r2SCAN meta-GGA gives orthorhombic LaNiO3 (space group Pnma) a NN Ni–O separation of 1.94 Å and a NN La–O separation of 2.42 Å.
r²SCAN+U+rVV10 gives tetragonal Cl6In4V (space group P4/mnc) a NN V–Cl separation of 2.49 Å and a NN In–Cl separation of 3.00 Å.
r2SCAN meta-GGA gives BaMn3O6 (space group C2/m) a NN Mn–O separation of 1.87 Å and a NN Ba–O separation of 2.74 Å.
r2SCAN meta-GGA predicts that monoclinic F5SrY (space group C2/c) has a NN Y–F separation of 2.24 Å and a NN Sr–F separation of 2.53 Å.
r2SCAN meta-GGA gives monoclinic CuInSr (space group C2/m) a Cu–Cu nearest-neighbor distance of 2.64 Å, a NN Cu–In separation of 2.64 Å and a NN Sr–Cu separation of 2.97 Å.
r2SCAN meta-GGA predicts that Ca12Pd6Bi (space group Im-3) has a Pd–Pd nearest-neighbor distance of 2.65 Å, a NN Ca–Pd separation of 2.78 Å and a NN Ca–Bi separation of 3.67 Å.
r²SCAN+rVV10 gives monoclinic Ba8Cu2Ir (space group C2/m) a Cu–Cu nearest-neighbor distance of 2.43 Å, a NN Ba–Ir separation of 2.98 Å and a NN Ba–Cu separation of 3.25 Å.
r2SCAN meta-GGA gives γ-B3BiO6 (space group P21/c) a NN B–O separation of 1.43 Å and a NN Bi–O separation of 2.23 Å.
r2SCAN meta-GGA predicts that Fe7Co (space group P2/m) has a NN Fe–Co separation of 2.44 Å and a Fe–Fe nearest-neighbor distance of 2.46 Å.
r2SCAN meta-GGA gives Li6Au5Zn (space group C2/m) a NN Li–Au separation of 2.66 Å and a NN Li–Zn separation of 2.73 Å.
r²SCAN+rVV10 gives C10H18Cl3N2O5Tb (space group P-1) a NN H–O separation of 0.97 Å, a NN H–C separation of 1.08 Å, a NN N–C separation of 1.34 Å, a NN H–Cl separation of 2.01 Å and a NN Tb–O separation of 2.32 Å.
r2SCAN meta-GGA gives monoclinic C3Ga3Mo4Ti2 (space group C2/c) a NN Mo–C separation of 2.10 Å, a NN Ti–C separation of 2.11 Å and a NN Mo–Ga separation of 2.75 Å.